With r²SCAN+U+rVV10, we obtain for Cs4FeO3 [P-1] a heat of formation of -1.44 eV atom⁻¹.
Calculations on BaCaTe2 [I41/amd] with r²SCAN+rVV10 yield a heat of formation of -1.96 eV atom⁻¹.
With HSE06 hybrid DFT, we obtain for Cd5Se4Te [R-3m] a heat of formation of -0.56 eV atom⁻¹.
With MACE-MPA-0 (machine-learned potential), we obtain for tetragonal Ti4CrN5 [I4/mmm, No. 139] a heat of formation of -1.51 eV atom⁻¹.
Calculations on chalcopyrite manganese germanium diarsenide with BEEF-vdW yield a heat of formation of -0.06 eV atom⁻¹.
Calculations on monoclinic Au2CdSiSeS2Te [Cm, No. 8] with DFT (PBEsol) (remark: doubtful: it relaxed to a cell whose proportions differ from the given one's by over 8%) yield a heat of formation of -0.22 eV atom⁻¹.
With PET-OMat-S (machine-learned potential), we obtain for triclinic Ga4AlInN2As4 [P1, No. 1] a heat of formation of -0.24 eV atom⁻¹.
Calculations on triclinic iron(II) pyroborate (Fe2B2O5) [P-1, No. 2] with HSE06 hybrid DFT yield a heat of formation of -2.12 eV atom⁻¹.
With r2SCAN meta-GGA, we obtain for cubic CeNiBi [F-43m, No. 216] a heat of formation of -0.72 eV atom⁻¹.
Calculations on rhombohedral AgCu2In4 [R-3m, No. 166] with PET-OMat-S (machine-learned potential) yield a heat of formation of 0.01 eV atom⁻¹.
With r²SCAN+rVV10, corrected for spin-orbit coupling, we obtain for monoclinic TaPt3 [P21/m, No. 11] a heat of formation of -0.76 eV atom⁻¹.
Calculations on orthorhombic Ba3AcMn2O8 [Amm2, No. 38] with r²SCAN+U yield a heat of formation of -2.83 eV atom⁻¹.
With r²SCAN+U, we obtain for orthorhombic Ti2VO4 [Fdd2, No. 43] a heat of formation of -2.83 eV atom⁻¹.
Calculations on tetragonal LaRhPN [P4/nmm, No. 129] with r2SCAN meta-GGA yield a heat of formation of -1.39 eV atom⁻¹.
Calculations on trigonal LaLuCu2O4 [P-3m1, No. 164] with SevenNet-l3i5 (machine-learned potential) yield a heat of formation of -2.34 eV atom⁻¹.
With r²SCAN+U, we obtain for maricite sodium iron(II) phosphate a heat of formation of -2.31 eV atom⁻¹.
With HSEsol, we obtain for scheelite-type lead tungsten oxide a heat of formation of -1.91 eV atom⁻¹. When it is measured, the formation enthalpy is -1121.3 kJ/mol (tetragonal, 298 K).
Calculations on triclinic C11H9ClN2O4 [P-1, No. 2] with r²SCAN+rVV10 yield a heat of formation of -0.08 eV atom⁻¹.
Calculations on monoclinic K3TaI2Cl6 [C2/m, No. 12] with r²SCAN+rVV10 yield a heat of formation of -1.75 eV atom⁻¹.
Calculations on monoclinic NaBaRu2O8 [C2/m, No. 12] with r2SCAN meta-GGA yield a heat of formation of -1.44 eV atom⁻¹.
With SCAN, we obtain for orthorhombic lithium tetrahydridoborate a heat of formation of -0.39 eV atom⁻¹. When it is measured, the formation enthalpy is -45 kcal/mol (298 K).
With PET-OMat-S (machine-learned potential), we obtain for Al4PAs3 [P-4m2] a heat of formation of -0.51 eV atom⁻¹.
With r2SCAN meta-GGA, we obtain for tetragonal Nb4CoGa [P4/mcc, No. 124] a heat of formation of -0.20 eV atom⁻¹.
Calculations on RbNaS [P4/nmm] with r2SCAN meta-GGA yield a heat of formation of -1.28 eV atom⁻¹.